Compound, Space group, Theory, "Absorption cross section per particle volume (C_abs/V) for a small sphere immersed in water, 400 to 700 nm [μm²/μm³]", "Absorption cross section per particle volume (C_abs/V) for a small sphere immersed in water, 700 to 1350 nm [μm²/μm³]"
Sr₂Mg₂Au, "C2/c, No. 15", r2SCAN, 35, 5.3
ZrTaAs, "I4/mmm, No. 139", r2SCAN, 13, 5.1